Calculated properties

Crystal, Symmetry, Method, Remark, Net moment per formula unit [μB]
CsScF4, "Ama2, #40", r²SCAN, -, 0.00
K2ZnMo2O8, "P-4, #81", r²SCAN+rVV10, -, 0.00
MgZr2N3, Immm, r²SCAN, -, 0.00
Rb3KTe4, "Pbam, #55", r²SCAN+rVV10, -, 0.00
Co3Ni5Si4, "P3m1, #156", BEEF-vdW, doubtful; another spin order may be lower, 0.57
beta-Be(OH)2, -, HSE06+D3, -, 0.00
Fe5Si, "P-3m1, #164", LDA, -, 9.15
KAu(CN)2, "R-3, #148", r²SCAN, -, 0.00